Compound	Space group	Theory	Remark	Result
F5 P1	P63/mmc	r2SCAN+D3(BJ)	doubtful: two programs disagree under rVV10	unit cell volume 154.7 Å³; number of atoms in the cell 12
Na3AgI4 (sodium silver iodide)	P-43m	GGA-PBE	-	unit cell volume 345.8 Å³; number of atoms in the cell 8; volume per atom 43.22 Å³